First-principles data

DFT-HSE06 predicts that the (210) surface plane of MnFeO(BO₃) (space group Pnma) (terminated by 3 O over O, from the bulk band edges) has a surface IP of 5.59 eV.
DFT-r2SCAN gives ZrV₄Mn₅ (space group P4/mmm) a volume-normalized absorption cross section of a small nanosphere in water (400–700 nm) of 11 μm²/μm³ and a volume-normalized absorption cross section of a small nanosphere in water (700–1350 nm) of 5.8 μm²/μm³.
DFT-HSE06 predicts that the (100) surface plane of RuIr₂Co (space group I4/mmm) (7.5 Å thick film) (remark: doubtful: it includes the strain energy of another functional's geometry) has a surface formation energy of 2.78 J/m2.
DFT-r2SCAN gives BaIrZn₃ (space group Imma) a 450 nm reflectance of 35 %, a 550 nm reflectance of 38 %, a 633 nm reflectance of 36 % and a 650 nm reflectance of 35 %.
DFT-r2SCAN gives CuSnF₆ (space group P-1) a maximum phonon frequency of 652 cm⁻¹, a highest long-wavelength LO phonon frequency ωLO of 652 cm⁻¹, an arithmetic mean of the phonon frequencies of 280 cm⁻¹, a Debye temp. (from avg. phonon frequency) of 538 K, a maximum phonon gap width Δω_max of 19 cm⁻¹ and a vibrational zero-point energy of 52.2 meV/atom.
DFT-r2SCAN predicts that Th₄Mg₃Si₂ (space group Amm2) has a magnetic moment per atom of 0.00 μ_B/atom.
DFT-HSE06 gives Mg₂ZnBN₃ (space group P6₃/mmc) a volume of 12.1 Å³ per atom.
DFT-r2SCAN gives CuInTiSe3 (space group P21/m) an ε″ (interband, 3 eV) of 10 and an ε″ (interband, 5 eV) of 9.0.